Calculated properties

HSE06 with spin–orbit coupling run on InAlSb2 [I-42d] finished: number density of carriers of each sign without doping at 600 K = 1.8e+14 per cm³, number density of carriers of each sign without doping at 900 K = 2.1e+16 per cm³
r²SCAN with spin–orbit coupling run on AgAuS [P21/m] (remark: The undoped crystal's own electrons and holes change the coefficient by 10 μV/K or more up to 10¹⁸ per cm³ at 600 K and up to 10¹⁹ at 900 K, and the second set's often at heavier doping and lower temperature too. Those values, of which some even have their sign reversed, hang on the gap, and on giving electrons and holes the same relaxation time. r2SCAN usually makes a gap too narrow. HSE06 gives these bands a gap of 0.75 eV) finished: number density of carriers of each sign without doping at 300 K = 3.8e+15 per cm³, number density of carriers of each sign without doping at 600 K = 4.6e+17 per cm³, number density of carriers of each sign without doping at 900 K = 3.2e+18 per cm³
HSE06 with spin–orbit coupling run on Ta4Co5As5 [I-4] finished: number density of carriers of each sign without doping at 900 K = 1.7e+16 per cm³
r²SCAN with spin–orbit coupling run on InGaAsP [R3m] (remark: The undoped crystal's own electrons and holes change the coefficient by 10 μV/K or more up to 10¹⁸ per cm³ at 600 K and up to 10¹⁹ at 900 K, and the second set's often at heavier doping and lower temperature too. Those values, of which some even have their sign reversed, hang on the gap, and on giving electrons and holes the same relaxation time. r2SCAN usually makes a gap too narrow. HSE06 gives these bands a gap of 0.61 eV) finished: number density of carriers of each sign without doping at 300 K = 8e+15 per cm³, number density of carriers of each sign without doping at 600 K = 4.3e+17 per cm³, number density of carriers of each sign without doping at 900 K = 2.4e+18 per cm³
HSE06 with spin–orbit coupling run on Ge3Se2S [C2/m] finished: number density of carriers of each sign without doping at 300 K = 5.4e+16 per cm³, number density of carriers of each sign without doping at 600 K = 1.3e+18 per cm³, number density of carriers of each sign without doping at 900 K = 5.7e+18 per cm³
r²SCAN with spin–orbit coupling run on Rh3InPbS2 [R-3m] (remark: The undoped crystal's own electrons and holes change the coefficient by 10 μV/K or more up to 10²¹ per cm³ at 300 K, up to 10²¹ at 600 K and up to 10²¹ at 900 K, and the second set's often at heavier doping and lower temperature too. Those values, of which some even have their sign reversed, hang on the overlap, and on giving electrons and holes the same relaxation time. r2SCAN can close a real gap. HSE06 gives these bands no gap) finished: number density of carriers of each sign without doping at 300 K = 7.1e+20 per cm³, number density of carriers of each sign without doping at 600 K = 7.9e+20 per cm³, number density of carriers of each sign without doping at 900 K = 9.3e+20 per cm³
HSE06 with spin–orbit coupling run on ZnIn4P4S [R3m] finished: number density of carriers of each sign without doping at 900 K = 4e+15 per cm³
r²SCAN with spin–orbit coupling run on silicon(II) sulfide (SiS) [Cmc21] (remark: The undoped crystal's own electrons and holes change the coefficient by 10 μV/K or more up to 10¹⁹ per cm³ at 600 K and up to 10¹⁹ at 900 K, and the second set's often at heavier doping and lower temperature too. Those values, of which some even have their sign reversed, hang on the gap, and on giving electrons and holes the same relaxation time. r2SCAN usually makes a gap too narrow. HSE06 gives these bands a gap of 0.83 eV) finished: number density of carriers of each sign without doping at 300 K = 1.7e+16 per cm³, number density of carriers of each sign without doping at 600 K = 1.5e+18 per cm³, number density of carriers of each sign without doping at 900 K = 8.6e+18 per cm³
HSE06 with spin–orbit coupling run on diantimony trisulfide (Sb2S3) [C2/m] finished: number density of carriers of each sign without doping at 900 K = 5.1e+15 per cm³
HSE06 with spin–orbit coupling run on Lu3TlC [Pm-3m] finished: number density of carriers of each sign without doping at 300 K = 4.5e+19 per cm³, number density of carriers of each sign without doping at 600 K = 7.3e+19 per cm³, number density of carriers of each sign without doping at 900 K = 1.2e+20 per cm³
r²SCAN with spin–orbit coupling run on Y2CrN4 [P21/m] finished: number density of carriers of each sign without doping at 900 K = 4.2e+16 per cm³
HSE06 with spin–orbit coupling run on Sr4ZrN4 [P-1] finished: number density of carriers of each sign without doping at 900 K = 2e+15 per cm³